{"formula": "tetragonal platinum monosulfide", "xc": "BEEF-vdW", "remark": "without LO-TO splitting", "highest Γ-point phonon frequency [cm-1]": 439}
{"formula": "Ir4Si3As2Te3", "sg": "P1", "case": "(101) surface", "xc": "r²SCAN+rVV10", "remark": "may be polar", "surface energy [J/m2]": 1.39}
{"formula": "Sr2Pt4CuSb3", "sg": "P-4m2", "xc": "r2SCAN", "5d orbital population per Pt atom (occupied states)": 9.2, "Pt 5d-band center vs. E_F (occupied states) [eV]": -3.46, "3d orbital population per Cu atom (occupied states)": 9.8, "Cu 3d-band center vs. E_F (occupied states) [eV]": -2.28, "5s orbital population per Sb atom (occupied states)": 1.7, "Sb 5s-band center vs. E_F (occupied states) [eV]": -10.22}
{"formula": "NH₄Fe(HAsO₄)₂", "sg": "#2", "xc": "r²SCAN+U", "energy above hull (E_hull) [meV/atom]": 94, "ρ_calc [g/cm³]": 3.30}